GFN1-xTB (tight binding) run on rhombohedral AlGa4P3As2 (R3m, no. 160) finished: volume of the unit cell (hexagonal axes, 30 atoms) = 680.0 Å³, volume per atom = 22.67 Å³
r²SCAN run on AgSc15O16(SeO3)8 (P1) finished: unit cell volume (64 atoms) = 864.0 Å³, volume per atom = 13.50 Å³
r2SCAN+rVV10 run on monoclinic Li2In2GeSe6 (Cc, no. 9) finished: cell volume (44 atoms) = 1134 Å³
r2SCAN+rVV10 run on hexagonal barium gallium aluminum germanide (Ba2GaAlGe2) (P-6m2, no. 187) finished: unit cell volume = 165.9 Å³, number of atoms in the cell = 6, volume per atom = 27.65 Å³
EAM (force field) run on tetragonal intermetallic Ti4Mo (I4/m, no. 87) finished: unit cell volume (Z = 2) = 172.3 Å³
HSE run on triclinic barium niobium oxide (Ba13Nb14O42) (P-1, no. 2) finished: conventional cell volume (69 atoms) = 942.5 Å³, volume per atom = 13.66 Å³
r²SCAN run on orthorhombic strontium palladium selenide (SrPdSe) (Cmcm, no. 63) finished: unit-cell volume (12 atoms) = 294.2 Å³, volume per atom = 24.52 Å³
r²SCAN run on orthorhombic intermetallic Ca2Pd2In (Cmmm, no. 65) finished: unit-cell volume = 236.6 Å³, number of atoms in the cell = 10